Simulation summary

AgRhSe₂ (R-3m), holes by HSE06 with spin–orbit coupling -> maximum power factor divided by relaxation time at 300 K with a Seebeck coefficient magnitude of at least 100 μV/K 4.0 ×10¹⁰ W/(m K² s)
Mg₂Si₅N₈ (Cc) by evGW0 -> calculated bandgap energy 5.62 eV
Pd3InSb2 (P21/m) by DFT (r2SCAN) -> shortest Pd–Sb bond length 2.66 Å, shortest Pd–In bond length 2.71 Å
WO₂F (C2/c), evaluated at temperature T = 300 K by r2SCAN+U -> cutoff frequency for 50% of the phonon heat transport 101 1/cm, cutoff frequency for 90% of the phonon heat transport 299 1/cm
BiFeCr2O8 (C2/m) by r2SCAN+U -> energy above the hull (EAH) 118 meV atom⁻¹, crystal density 6.34 g/cc, spin-orbit-corrected formation energy per atom -1.579 eV/atom
CsRbMg₂Sb₂ (P4mm) by DFT (r2SCAN) -> ΔE_f -0.73 eV/atom
SrP₅ (P2₁) by hybrid DFT (HSE06) -> calculated bandgap energy 1.09 eV
(100) LiAuS₂ surface (C2/m), t_film = 16.8 Å by BLYP -> surface IP 5.70 eV
Cr₂NiIr₂ (C2/m) by DFT (r2SCAN) -> unscreened Drude plasma frequency ħω_p 3.05 eV, unscreened plasma energy (minimum over polarisation directions) 2.64 eV, localized surface plasmon resonance quality factor −ε_1/ε_2 at 633 nm 0.20, absorptance averaged over the solar spectrum in the opaque limit 31 %, light transmittance τ_v of a 10 nm layer 10 %, bandwidth of hyperbolic dispersion 0.00 eV
ScWN3 (Pm) by PET-MAD-S 1.6 (machine-learned potential) -> wavenumber of the lowest-lying optical phonon at the Brillouin zone centre (negative if imaginary) 161.1 1/cm, average lattice thermal conductivity at 300 K 15.11 W m-1 K-1, average κ_L at 300 K (isotopically pure) 15.16 W m-1 K-1
wurtzite GaN (P63mc), Li on Ga's site next to Si on Ga's site by DFT (r2SCAN) -> E_bind (positive = bound) for Li_{Ga}[0] + Si_{Ga}[+1] ⇌ (Li_{Ga}-Si_{Ga})[+1] 0.39 eV, E_bind (positive = bound) for Li_{Ga}[-1] + Si_{Ga}[+1] ⇌ (Li_{Ga}-Si_{Ga})[0] 0.71 eV, E_bind (positive = bound) for Li_{Ga}[-2] + Si_{Ga}[+1] ⇌ (Li_{Ga}-Si_{Ga})[-1] 1.08 eV
ZnGeN2 (I-42d), holes by HSE06 with spin–orbit coupling -> maximum power factor divided by relaxation time at 300 K with a Seebeck coefficient magnitude of at least 100 μV/K 19 ×10¹⁰ W/(m K² s)